First-principles data

FeReAu2Ga4 (P2/m), 2 + 2 superlattice; PET-OMat-S (machine-learned potential); E_form 0.01 eV per atom
Ia-3 La2O3(110) on Im-3m Mo(110); r2SCAN+rVV10 (remark: an idealized interface; this method failed its lab check); inverse interface capacitance (electronic and ionic response) -0.5 m²/F; relaxed-ion interfacial contribution to the equivalent oxide thickness -0.2 Å
Y₆Te₂S (C2/m); r2SCAN+rVV10; avg. Bader vol. (Y) 23.4 Å3; avg. Bader vol. (Te) 38.7 Å3; avg. Bader vol. (S) 26.6 Å3
TlEuBr3 (Cmcm); r2SCAN+rVV10 shifted to the HSE06 gap; refractive index n_a at 589 nm 2.02; refractive index n along [010] at λ = 589 nm 1.96; refractive index n_c at 589 nm 1.96
Zn₂SiS₂ (P3m1); DFT-r2SCAN; density ρ 3.75 g/cc; E_coh 3.44 eV per atom
BeCd₃Se₂Te₂ (Pmm2); r2SCAN+D3(BJ) (remark: doubtful); mean high-frequency relative permittivity 6.948; directionally averaged long-wavelength refractive index 2.636
BaCa₃Te₄ (Pm-3m); MACE-MPA-0 (machine-learned potential) (remark: without LO-TO splitting); highest Γ-point phonon frequency 138 1/cm
Cd₃BeS₄ (I-42m), cadmium vacancy, site 2a: 0 0 0; r2SCAN with HSE06 band edges; ZPL energy for electron capture by the -1 charge state 1.38 eV; relaxation energy for electron capture in charge state -1 0.53 eV; average phonon energy for electron capture in charge state -1 35 meV; Huang–Rhys factor (lower bound) for electron capture in the -1 charge state 15.2; classical barrier for nonradiative electron capture in the -1 charge state 0.34 eV; PL band maximum ħω_max for radiative capture of a CBM electron in charge state -1 0.85 eV